crystal  space group  functional  remark  result
MnIrSi  Pnma  DFT (r2SCAN)  -  density 10.71 g/cm³; energy above competing phases -122 meV/atom; cohesive energy 5.72 eV/atom; states at Fermi level 0.05 per eV per atom
LaHf3  P-6m2  DFT (r2SCAN)  -  density 11.23 g/cm³; mean distance to the nearest neighbour 3.134 Å; lattice constant a 3.258 Å; lattice constant c 10.85 Å; mean distance from the Hf site to its 12 nearest neighbours 3.245 Å
SrLaPt  Pmmn  r2SCAN+rVV10  -  density 6.38 g/cm³; energy above competing phases 36 meV/atom; cohesive energy 4.89 eV/atom; states at Fermi level 0.75 per eV per atom
WAsO4  Pmm2  r2SCAN+rVV10  -  density 5.69 g/cm³; energy above competing phases 160 meV/atom; cohesive energy 5.56 eV/atom; states at Fermi level 0.27 per eV per atom
MnRh6In5  Cmmm  DFT (r2SCAN)  -  density 10.7 g/cm³
NaLaRu4As4  P4mm  DFT (r2SCAN)  -  density 7.99 g/cm³; energy above competing phases 127 meV/atom; cohesive energy 4.70 eV/atom; states at Fermi level 0.68 per eV per atom
a-Zn–Si–W–O (23.1 at.% Zn, 7.7 at.% Si, 7.7 at.% W and 61.5 at.% O)  -  r2SCAN+rVV10  a learned potential made the glass  density 5.30 g/cm³
ordered AlTe0.5S2.5  Pmc21  r2SCAN+rVV10  -  density 3.12 g/cm³; energy above competing phases 162 meV/atom; cohesive energy 3.80 eV/atom
CdSc2O  R3m  DFT (PBEsol)  -  density 5.590 g/cm³; mean distance to the nearest neighbour 2.414 Å; lattice constant a 3.196 Å; lattice constant c 22.00 Å; mean distance from the Cd site to its 12 nearest neighbours 3.139 Å
SrVO3  P63/mmc  DFT (r2SCAN)  -  density 5.28 g/cm³; energy above competing phases 20 meV/atom; cohesive energy 6.02 eV/atom; states at Fermi level 0.15 per eV per atom
Zr2Mo2C3  R-3m  DFT (r2SCAN)  -  density 7.64 g/cm³; energy above competing phases 73 meV/atom; cohesive energy 7.05 eV/atom; states at Fermi level 0.44 per eV per atom
Fe4Ni5  I4/mmm  DFT (r2SCAN)  -  density 8.54 g/cm³; energy above competing phases 30 meV/atom; cohesive energy 4.73 eV/atom; states at Fermi level 0.98 per eV per atom
ScZnGe  P63/mmc  DFT (r2SCAN)  -  density 5.72 g/cm³; energy above competing phases -9 meV/atom; cohesive energy 3.75 eV/atom; states at Fermi level 0.17 per eV per atom
V5Ge3C  P63/mcm  DFT (r2SCAN)  -  density 7.04 g/cm³; energy above competing phases 21 meV/atom; cohesive energy 5.20 eV/atom; states at Fermi level 0.60 per eV per atom
C28H32HgO9  C2  HSE06+D3  -  density 1.823 g/cm³; mean distance to the nearest neighbour 1.145 Å; lattice constant a 29.79 Å; lattice constant b 5.781 Å; lattice constant c 7.546 Å; β of the conventional cell 91.37 °
Li2MnSiO4(O2)  P21/m  DFT (r2SCAN)  -  density 3.44 g/cm³; energy above competing phases 100 meV/atom; cohesive energy 4.97 eV/atom
Ba16Hf7ZrO32  P4/mmm  PBE0  -  density 7.20 g/cm³; energy above competing phases 0 meV/atom
Co2Ir5Ge  Amm2  DFT (r2SCAN)  -  density 17.64 g/cm³; energy above competing phases 148 meV/atom; cohesive energy 6.06 eV/atom; states at Fermi level 0.64 per eV per atom
Li2Ca6Sc4O11  Pmmm  DFT (r2SCAN)  -  density 3.46 g/cm³; energy above competing phases 118 meV/atom; cohesive energy 5.71 eV/atom; states at Fermi level 0.15 per eV per atom
a-La–Si–O (31.2 at.% La, 7.3 at.% Si and 61.5 at.% O)  -  r2SCAN+rVV10  a learned potential made the glass  density 5.778 g/cm³; Young's modulus 77.638 GPa; mean coordination of the cations 6.241; mean bond length 2.382 Å; formation energy -3.604 eV/atom
MgZnBeS3  Cc  r2SCAN+rVV10  -  density 2.92 g/cm³; energy above competing phases 42 meV/atom; cohesive energy 4.03 eV/atom
FeBP metallic glass (atomic ratio Fe:B:P = 65:16:19)  -  DFT (r2SCAN)  a learned potential made the glass  density 6.76 g/cm³
Li2GeS3  Cmc21  DFT (r2SCAN)  -  density 2.47 g/cm³; energy above competing phases -20 meV/atom; cohesive energy 3.67 eV/atom
ZrNi2Ge2  I4/mmm  DFT (r2SCAN)  -  density 8.024 g/cm³; mean distance to the nearest neighbour 2.438 Å; lattice constant a 3.837 Å; lattice constant c 9.949 Å; mean distance from Ge to its 5 nearest neighbours 2.328 Å